When Ti5Ta in P-62m is calculated with mBEEF, the density of states within about 0.4 eV of the Fermi energy is 1.349 states/eV per atom.

We ran LDA on a Fe substitutional on Ni in tetragonal GeNiPd in P4/nmm, no. 129 (dopant: Fe, 25%) and found that its density of states within about 0.4 eV of the Fermi energy is 0.560 states/eV per atom, its spin polarisation near the Fermi level is -46.59 %, its M_tot per cell is 1.141 μB and its maximum atom-resolved spin moment is 1.177 μB.

We ran PBEsol on tetragonal AlFe6Sn in P4/mmm, no. 123 and found that its density of states within about 0.4 eV of the Fermi energy is 0.919 states/eV per atom, its spin polarisation near the Fermi level is -29.46 % and its maximum atom-resolved spin moment is 2.595 μB.

We ran r2SCAN+rVV10 on orthorhombic GeIr4Si in Pmn2_1, no. 31 (lattice parameters set to Co4SiGe values) and found that its density of states within about 0.4 eV of the Fermi energy is 0.327 states/eV per atom.

When a Ga substitutional on Si (site 4 of 6) in monoclinic CGeSi2 in Cm, no. 8 (dopant: Ga, 8.33%) is calculated with LAK, the density of states within about 0.4 eV of the Fermi energy is 0.098 states/eV per atom.

We ran WC on GaAl6N3As4 in R3m and found that its density of states within about 0.4 eV of the Fermi energy is 0.087 states/eV per atom.

We ran rVV10 on orthorhombic RhZr in Cmcm, no. 63 and found that its density of states within about 0.4 eV of the Fermi energy is 0.606 states/eV per atom.

We ran rVV10 on P substituting for S (site 1 of 4) in SnMoS2Se2 in P1 (1 in 12) and found that its density of states within about 0.4 eV of the Fermi energy is 0.352 states/eV per atom.

We ran r2SCAN+rVV10 on tetragonal AgAuCoIn in I-4m2, no. 119 (P = 1.5 GPa) (remark: doubtful) and found that its density of states within about 0.4 eV of the Fermi energy is 0.373 states/eV per atom and its maximum atom-resolved spin moment is 1.905 μB.

When orthorhombic S8TaV2W in Pmm2, no. 25 (nonmagnetic calculation) is calculated with rev-vdW-DF2, the density of states within about 0.4 eV of the Fermi energy is 0.606 states/eV per atom and the energy difference E − EFM (reference initialized as FM) is 9.19 meV per V atom.

We ran HISS on a neutral missing N atom in orthorhombic N2OZr6 in Pnnm, no. 58 (36-atom host supercell) and found that its density of states within about 0.4 eV of the Fermi energy is 0.432 states/eV per atom.

When trigonal NbPtSe3Te in P3m1, no. 156 is calculated with HSE06+D3(BJ), the density of states within about 0.4 eV of the Fermi energy is 0.288 states/eV per atom.

We ran r2SCAN+rVV10 on an Ir substitutional on Ru (site 1 of 2) in rhombohedral Ba4LaO12Ru3 in R-3m, no. 166 (on 1 of 6 sublattice sites) (remark: not the ground state) and found that its density of states within about 0.4 eV of the Fermi energy is 0.214 states/eV per atom, its spin polarisation near the Fermi level is -77.80 %, its M_tot per cell is 8.999 μB and its maximum atom-resolved spin moment is 1.176 μB.

We ran r2SCAN+rVV10 on orthorhombic AlGa3Y2Zn4 in C222, no. 21 and found that its density of states within about 0.4 eV of the Fermi energy is 0.229 states/eV per atom and its enthalpy of mixing ΔH_mix from the I4/mmm end members YZn2Ga2 and YZn2Al2 is -0.526 meV per atom.

We ran rMS-RPBEl on a neutral missing In atom (next to 2 In and 4 Sb) in tetragonal AsIn6Sb5 in P4mm, no. 99 (24-atom host supercell) and found that its density of states within about 0.4 eV of the Fermi energy is 0.401 states/eV per atom.

We ran r2SCAN on Mg9LaY2 in R-3m and found that its density of states within about 0.4 eV of the Fermi energy is 0.807 states/eV per atom.

When monoclinic Mo3W4 in C2/m, no. 12 is calculated with PBEsol, the density of states within about 0.4 eV of the Fermi energy is 0.548 states/eV per atom.

We ran HSE12s on SrAg3Ga9 in P-1 and found that its density of states within about 0.4 eV of the Fermi energy is 0.295 states/eV per atom.

When trigonal CPb4Si7 in P3m1, no. 156 is calculated with vdW-DF, the density of states within about 0.4 eV of the Fermi energy is 0.193 states/eV per atom.

We ran HSE06 on TaCuAl6 in P4/mmm and found that its density of states within about 0.4 eV of the Fermi energy is 0.425 states/eV per atom.